Simulation summary

[r2SCAN+D3(BJ)] bcc Ar: cell volume V = 76.16 Å³, number of atoms in the cell = 2
[r²SCAN] orthorhombic Ba3Sr3Mg2 (space group No. 71): cell volume V (16 atoms) = 808.6 Å³